Migration of the Ni interstitial in 3C-SiC (q = 0) was studied in RPA+ on r2SCAN's orbitals (remark: this method missed its lab check), where its Em (3D) equals 2.46 eV.
Within r2SCAN on a learned potential's paths, Ba vacancy hopping in orthorhombic BaGeO3 (ion charge: 2, path: the easiest) is found to have a migration barrier of 1.01 eV.
Al vacancy hopping in AlN (q = -3) was studied in HSE06 (remark: not checked against measurements), where its Em (second-shortest jump, 3.11 Å) equals 2.17 eV.
Within r²SCAN, migration of the Pd interstitial in corundum Al2O3 (space group R-3c) (q = 0) is found to have a migration barrier within the (0 0 1) plane of 1.61 eV and a migration barrier ΔEm in all three dimensions (upper limit) of 1.98 eV.
Migration of the Al interstitial in diamond-cubic C (q = +3) was studied in RPA+ on HSE06's orbitals, where its Em (3D) equals 1.96 eV.
Within r²SCAN, migration of the Si interstitial in zinc blende BN (q = +2) (remark: this method missed its lab check) is found to have an Em (3D) of 4.56 eV.
Within HSE06, migration of the C interstitial in GaP (q = +2) is found to have an Em (3D) of 1.32 eV.
Migration of the Cu interstitial in stannite Cu2CdSnS4 (space group I-42m) (ion charge: 1, path: the easiest) was studied in r2SCAN on a learned potential's paths, where its migration barrier equals 0.10 eV.
Migration of the Zr interstitial in wurtzite BeO (space group P6_3mc) (q = +4) was studied in HSE06 (remark: In r2SCAN a form with the displaced host atom further from the guest, or the host further rearranged, lies up to 0.1 eV below the lowest compact form), where its Em (3D) equals 1.98 eV.
Within RPA+ on r2SCAN's orbitals, Co migration by the interstitial mechanism in BAs (zinc-blende, charge 0, unpaired electrons: 1) (remark: this method missed its lab check) is found to have an Em (3D) of 1.46 eV.
Within r²SCAN, diffusion of the Zr_Hf-V_Hf complex in monoclinic HfO2 (q = -4) (remark: this method missed its lab check) is found to have an activation energy for migration along [0 0 1] of 3.15 eV.
Diffusion of the Ga_Y-V_Y complex in bixbyite Y2O3 (q = -3) was studied in r²SCAN (remark: this method missed its lab check), where its Em (3D) equals 2.27 eV.
Sr migration by the interstitial mechanism in Sr3SmRhO6 (space group R-3c) (charge: 2, path: the easiest) was studied in r2SCAN on a learned potential's paths, where its migration barrier equals 0.31 eV.